Cu4Zn2Sn2SeS7 (Pm) by PBEsol+D3(BJ) (remark: doubtful: it includes the strain energy of another functional's geometry) → energy of mixing from Cu2ZnSnS4 and Cu2ZnSnSe4 in the Pmn21 structure 2.611 meV/atom